Simulation summary

- Ta6CrRu (space group I4/mmm), (100) surface, 4.5 Å film: r2SCAN DOS near EF (about ±0.2 eV) 1.298 states/eV per atom
- Ca2PdSi (space group P21/m): r2SCAN ρλ product along the least favorable axis 156 ×10⁻¹⁶ Ω m²
- RbKPtC2 (space group P3m1): r2SCAN mean Bader basin volume V_Bader of Rb 29.5 Å3, mean Bader basin volume V_Bader of K 23.5 Å3, mean Bader basin volume V_Bader of Pt 37.2 Å3, mean Bader basin volume V_Bader of C 16.9 Å3
- Heusler Ni2MnSb: r2SCAN bulk elastic modulus 149 GPa